Simulation summary

According to r²SCAN+rVV10, Sr6IrCu [C2/m] has an ε2 at 3 eV excluding the intraband (Drude) term of 4.4 and an ε2 at 5 eV excluding the intraband (Drude) term of 1.9.
According to r2SCAN meta-GGA, HfNiPtAl [F-43m] has an ε2 at 0.5 eV excluding the intraband (Drude) term of 40, an ε2 at 0.75 eV excluding the intraband (Drude) term of 56, an ε2 at 1 eV excluding the intraband (Drude) term of 29, an ε2 at 1.25 eV excluding the intraband (Drude) term of 15, an ε2 at 1.5 eV excluding the intraband (Drude) term of 9.3 and an ε2 at 2 eV excluding the intraband (Drude) term of 8.8.
According to r2SCAN meta-GGA, Ag3TiS4 [I-42m] has an ε2 at 0.5 eV excluding the intraband (Drude) term of 11, an ε2 at 0.75 eV excluding the intraband (Drude) term of 7.4, an ε2 at 1 eV excluding the intraband (Drude) term of 9.2, an ε2 at 1.25 eV excluding the intraband (Drude) term of 3.1, an ε2 at 1.5 eV excluding the intraband (Drude) term of 1.4 and an ε2 at 2 eV excluding the intraband (Drude) term of 1.6.
At the r2SCAN meta-GGA level, LuIrSi [Pnma] shows an ε2 at 0.5 eV excluding the intraband (Drude) term of 14, an ε2 at 0.75 eV excluding the intraband (Drude) term of 23, an ε2 at 1 eV excluding the intraband (Drude) term of 23, an ε2 at 1.25 eV excluding the intraband (Drude) term of 20, an ε2 at 1.5 eV excluding the intraband (Drude) term of 17 and an ε2 at 2 eV excluding the intraband (Drude) term of 13.
According to r2SCAN meta-GGA, Ca2Cu2Si [C2/c] has an ε2 at 3 eV excluding the intraband (Drude) term of 7.5 and an ε2 at 5 eV excluding the intraband (Drude) term of 5.4.
According to r2SCAN meta-GGA, Ba2AgIn [P21/m] has an ε2 at 0.5 eV excluding the intraband (Drude) term of 48, an ε2 at 0.75 eV excluding the intraband (Drude) term of 43, an ε2 at 1 eV excluding the intraband (Drude) term of 24, an ε2 at 1.25 eV excluding the intraband (Drude) term of 22, an ε2 at 1.5 eV excluding the intraband (Drude) term of 17 and an ε2 at 2 eV excluding the intraband (Drude) term of 11.
According to r²SCAN+U, Sr3Mn2WO9 [P-3m1] has an ε2 at 0.5 eV excluding the intraband (Drude) term of 19, an ε2 at 0.75 eV excluding the intraband (Drude) term of 7.1, an ε2 at 1 eV excluding the intraband (Drude) term of 3.2, an ε2 at 1.25 eV excluding the intraband (Drude) term of 3.3, an ε2 at 1.5 eV excluding the intraband (Drude) term of 3.4 and an ε2 at 2 eV excluding the intraband (Drude) term of 4.7.
According to r2SCAN meta-GGA, ScWB2 [P2/c] has an ε2 at 0.5 eV excluding the intraband (Drude) term of 48, an ε2 at 0.75 eV excluding the intraband (Drude) term of 28, an ε2 at 1 eV excluding the intraband (Drude) term of 22, an ε2 at 1.25 eV excluding the intraband (Drude) term of 22, an ε2 at 1.5 eV excluding the intraband (Drude) term of 19 and an ε2 at 2 eV excluding the intraband (Drude) term of 19.